a (110)-oriented HoIrSi₃ surface (I4mm) was studied in r2SCAN, where its surface energy equals 1.49 J/m².
Within r2SCAN, K₆ZnSe₄ (P6₃mc) is found to have a magnetization M of 0.00 Bohr magnetons per atom.
Y₃Ag₃TiS₈ (R-3m) was studied in HSE06 + spin-orbit coupling, where its Sa (undoped, 900 K) equals 593 μV K⁻¹ and its undoped thermopower at 900 K with ∇T along c equals 884 μV K⁻¹.
Cr(O₂)F₄ (P-1) was studied in r2SCAN+rVV10, where its single-crystal elastic constant C11 equals 125 GPa, its single-crystal elastic constant C12 equals 11.8 GPa, its single-crystal elastic constant C13 equals 4.5 GPa, its single-crystal elastic constant C22 equals 29.8 GPa, its single-crystal elastic constant C23 equals 5.0 GPa and its single-crystal elastic constant C33 equals 24.8 GPa.
Within r2SCAN+rVV10 shifted to the HSE06 gap, C14H18Cl4MoN2 (C2/m) is found to have a theoretical absorption edge offset above Eg of 1.69 eV, a direct absorption edge (α = 10 μm⁻¹) of 3.59 eV, a direct contribution to the absorption coefficient at 589 nm of 0.029 per μm and an ideal solar conversion efficiency of a 0.5 micron thick PV cell without phonon-assisted absorption of 2.1 %.
cadmium selenide (110) (F-43m)/calcium selenide (100) (Fm-3m) was studied in r2SCAN+rVV10 with HSE06 band edges, where its barrier height for holes going from CdSe to CaSe equals 0.275 eV and its barrier height for electrons going from CaSe to CdSe equals -1.18 eV.
Within r2SCAN and r2SCAN+rVV10, InGaS₃ (Cmc2₁) is found to have a largest linear electro-optic coefficient of 3.07 pm/V, a largest EO figure of merit n³r of 34.7 pm/V and a largest n³r divided by the dielectric constant along the field of 2.77 pm/V.
Ba2PtCu3Sb4 (P-4m2) was studied in r2SCAN, where its ε2 at 0.5 eV excluding the intraband (Drude) term equals 74, its ε2 at 0.75 eV excluding the intraband (Drude) term equals 47, its ε2 at 1 eV excluding the intraband (Drude) term equals 20, its ε2 at 1.25 eV excluding the intraband (Drude) term equals 8.7, its ε2 at 1.5 eV excluding the intraband (Drude) term equals 6.0 and its ε2 at 2 eV excluding the intraband (Drude) term equals 9.3.
SrCuZnF₇ (P2₁/c) was studied in r2SCAN+U, where its phonon mean free path at 50% cumulative lattice thermal conductivity at 300 K (BTE, r2SCAN+U) equals 10.1 nm and its four-phonon contribution to the total scattering rate of heat-carrying phonons at 300 K (BTE, r2SCAN+U) equals 10.4 %.
Within r2SCAN, Sc₂CoGaSe (P4/nmm) (remark: metallic, and in good metals electrons carry most of the heat) is found to have a bulk-to-shear modulus ratio of 1.55, a vl of 5.47 km/s, a shear wave velocity of 3.22 km/s, an average elastic wave velocity vm of 3.56 km/s, a θD of 404 K and a κph,min of 0.96 W/m·K.
a diiron boride (001) (I4/mcm) contact on cadmium diphosphide (010) (Pna2₁) was studied in r2SCAN+rVV10 with HSE06 band edges (remark: this method failed a lab check: a barrier's change between two metals on one substrate), where its n-type Schottky barrier equals 1.32 eV and its p-type Schottky barrier equals 0.80 eV.
Within PBEsol, LaYOs₄ (F-43m) (1 + 1 superlattice) is found to have a ρ of 15.03 g/cm³, a mean distance to the closest neighbouring atom of 2.833 Å, a lattice constant a of 7.589 Å, an average distance between Y and its 16 nearest neighbours of 3.181 Å and an average distance between La and its 16 nearest neighbours of 3.182 Å.
ScO (P63/mmc) was studied in r2SCAN, where its intraband plasma frequency equals 4.36 eV, its root mean square (RMS) electron velocity on the Fermi surface equals 5.32 ×10⁵ m/s, its product of electrical resistivity ρ and carrier mean free path λ equals 14.1 ×10⁻¹⁶ Ω m², its ħω_p,min equals 2.99 eV, its maximum Drude plasma frequency equals 6.25 eV and its electrical resistivity times electron mean free path (ρ·λ) for transport along the best axis equals 6.89 ×10⁻¹⁶ Ω m².
Ba_{K} in K₂Zr(BO₃)₂ (R-3m) was studied in r2SCAN with HSE06 band edges (remark: further charges may be stable), where its number of unpaired spins in charge state +1 equals 0.00 and its number of unpaired spins in charge state 0 equals 1.
Within r2SCAN+rVV10, LaCdAsSe (P3m1) is found to have a G-modulus of 20 GPa and an elastic modulus (E) of 54 GPa.
Within r2SCAN, Ca2Au6Al3 (R-3c) is found to have an unscreened Drude plasma energy of 3.58 eV, a lowest-energy plasmon of 10.79 eV, a localised surface plasmon Q factor (−ε1/ε2) for 633 nm light of 0.57, an αs (opaque sample) of 35 %, a VLT (10 nm film) of 30 % and a hyperbolic bandwidth of 0.00 eV.
Within r2SCAN, RhPdAuSn (Pmmm) is found to have an intraband plasma frequency of 2.55 eV, a root mean square (RMS) electron velocity on the Fermi surface of 3.60 ×10⁵ m/s, a product of electrical resistivity ρ and carrier mean free path λ of 30.3 ×10⁻¹⁶ Ω m², a ħω_p,min of 2.20 eV, a maximum Drude plasma frequency of 2.74 eV and an electrical resistivity times electron mean free path (ρ·λ) for transport along the best axis of 28.7 ×10⁻¹⁶ Ω m².
Within WC, B₃PAsSb (Imm2) is found to have a theoretical smallest direct gap of 0.497 eV.
Hf₄GaPb (I422) (on the lattice of Hf4AlPb) was studied in MACE-MPA-0 (machine-learned potential), where its min. optical phonon freq. at Γ (imag. as negative) equals 36.06 1/cm.
V_{O} in Te₂SO₇ (Pmn2₁) (site 2a at 0 0.06 0.91, in the growth that favours it most) was studied in r2SCAN+rVV10 with HSE06 band edges (remark: further charges may be stable; The perfect crystal gains by a distortion that a defect or a carrier set off in another calculation, so it is probably unstable at 0 K, and these numbers are for the undistorted form), where its formation energy with the Fermi level at midgap equals 1.19 eV.
Sr2Ir4Sn3Bi (P-4m2) was studied in r2SCAN, where its lightness (L*) equals 77, its CIELAB a* equals 1, its color parameter b* equals 11 and its colour coordinate C* (CIELAB) equals 11.
C16H12CoN2O6 (P21/c) was studied in r2SCAN+rVV10, where its bulk-to-shear modulus ratio equals 2.52, its vl equals 4.50 km/s, its shear wave velocity equals 2.29 km/s, its average elastic wave velocity vm equals 2.57 km/s, its θD equals 357 K and its κph,min equals 1.1 W/m·K.
Within LDA, MgPbAsP (I2₁2₁2₁) is found to have a hole effective mass (harmonic mean over directions) of 0.097 mₑ.
La₆Sb₄O₁₂Te₃ (Fd-3m) (at 300 K) was studied in r2SCAN, where its median mean free path Λ of thermal energy carriers equals 100 nm, its median heat-carrier speed equals 2.2 km/s and its median phonon scattering time for heat-carrying modes equals 29 ps.